Calculated properties

Formula; Symmetry; System; Theory; Remark; Result
Ni2TiCoN; P4/mmm; -; r2SCAN meta-GGA; doubtful; net spin moment 0.12 μB per atom
RuMnBiO6; P42nm; -; r2SCAN+U; -; DOS at the Fermi level (SOC included) 0.06 per eV per atom
P3121 Te(10-10) on Pm-3m BaSnO3(100); -; -; r2SCAN+rVV10 with HSE06 band edges; -; "barrier height for holes going from the film to the substrate 2.19 eV; barrier height for electrons going from the substrate to the film 0.0133 eV"
C16H8F4N2; C2/c; -; r2SCAN+rVV10; -; CBM effective mass 5.40 m_0
ZnYF5; C2/c; 300 K; r2SCAN meta-GGA; -; "intragrain lattice thermal conductivity along a for a grain size of 100 nm 3.3 W/m-K; b-axis lattice thermal conductivity of a single 100 nm grain 1.8 W/m-K; c-axis lattice thermal conductivity of a single 100 nm grain 2.3 W/m-K"
amorphous Si52Al36B12 oxide; -; -; r2SCAN+rVV10; a learned potential made the glass; "P-wave velocity VP 6.17 km s⁻¹; transverse speed of sound 3.58 km s⁻¹"
iodine monochloride; P21/c; -; HSE06 hybrid DFT; -; "calculated smallest valence-to-conduction band separation at the same k-point 2.78 eV; calculated Eg (with SOC) 2.59 eV; calculated direct band gap with SOC 2.66 eV"
Y3MnIn3Ge2; P-62m; -; r2SCAN meta-GGA; -; "Mn–In nearest-neighbor distance 2.79 Å; In–Ge nearest-neighbor distance 2.85 Å; Y–Mn nearest-neighbor distance 3.04 Å"